First-principles data

r²SCAN run on Ag8HfSc10Zr [I4/mmm, tetragonal] finished: unit cell volume (40 atoms) = 825.5 Å³
r²SCAN run on BaF5Ga [P2_12_12_1, orthorhombic] finished: unit cell volume (Z = 4) = 390.0 Å³
HSE06+D3 run on paratellurite (tellurium dioxide) finished: volume of the conventional unit cell = 171.8 Å³, number of atoms in the cell = 12
SevenNet-0 (machine-learned potential) run on AgIn3Zr4 [P4/mmm, tetragonal] finished: unit cell volume (Z = 1) = 175.4 Å³
r2SCAN+U run on perovskite thulium orthochromite finished: volume of the conventional unit cell (Z = 4) = 212.6 Å³
r²SCAN run on TlSe-type thallium indium disulfide [I4/mcm, tetragonal] finished: unit cell volume (Z = 4) = 418.2 Å³
HSE run on 211 MAX phase vanadium aluminum carbide finished: volume of the unit cell (8 atoms) = 92.96 Å³
vdW-DF-cx run on AuRhCu2 [P4/mmm] finished: volume of the conventional unit cell (4 atoms) = 53.75 Å³
r2SCAN+rVV10 run on Sb2Se2Te [R3m, rhombohedral] finished: unit cell volume (hexagonal axes) = 435.5 Å³, number of formula units Z = 3, volume per atom = 29.03 Å³
r²SCAN run on RuSi3Zr3 [Pnma, orthorhombic] finished: cell volume V (Z = 4) = 476.3 Å³
r²SCAN run on B4EuOs [Cmmm, orthorhombic] finished: cell volume (Z = 4) = 252.0 Å³
r²SCAN run on AgGe4Lu7O20 [P2_1/c, monoclinic] finished: volume of the unit cell (Z = 4) = 1702 Å³
r²SCAN run on orthorhombic nickel monosilicide [Pnma, orthorhombic] finished: cell volume = 95.12 Å³, number of formula units Z = 4, volume per atom = 11.89 Å³
r²SCAN run on Nb2W3 [I4/mmm, tetragonal] finished: volume of the conventional unit cell (Z = 2) = 166.4 Å³
Stillinger-Weber (force field) run on CdHg3S4 [Pmm2, orthorhombic] finished: cell volume (8 atoms) = 200.4 Å³
r²SCAN run on rutile NiF2 [P42/mnm] finished: unit cell volume = 66.18 Å³, number of formula units Z = 2, volume per atom = 11.03 Å³